First-principles data

Formula  Space group  System  Theory  Workfunction [eV]
InIr₂Ca₂(101)  Immm, no. 71  terminated by a half layer of In, with Ca beneath  r2SCAN  3.11
Nb₂MgSi₂(100)  P4/mbm, no. 127  -  r2SCAN  3.93
Sn₄Ti₆Hf(10-11)  R-3m, no. 166  Sn-terminated, with 2 Ti beneath  r2SCAN  4.06
Ti₅C₄N(0001)  R-3m, no. 166  terminated by a half layer of N, with Ti beneath  r2SCAN  5.13